Simulation summary

Sc₄Ni₂RuIn (R-3m)
functional: r²SCAN
Sc 3d partial density of states at the Fermi level per eV per Sc atom: 0.34
Ni 3d partial density of states at the Fermi level per eV per Ni atom: 0.53
Ru 4d partial density of states at the Fermi level per eV per Ru atom: 0.28
In 5s partial density of states at the Fermi level per eV per In atom: 0.036
In 5p partial density of states at the Fermi level per eV per In atom: 0.36

Rh2InSn (I4/mmm)
functional: r²SCAN
Rh 4d partial density of states at the Fermi level per eV per Rh atom: 0.53
In 5s partial density of states at the Fermi level per eV per In atom: 0.080
In 5p partial density of states at the Fermi level per eV per In atom: 0.18
Sn 5s partial density of states at the Fermi level per eV per Sn atom: 0.11
Sn 5p partial density of states at the Fermi level per eV per Sn atom: 0.21